Simulation summary

rhombohedral Al7Au3Ho (#167)
functional: DFT (r2SCAN)
ρ(300 K): 18.0 micro-ohm cm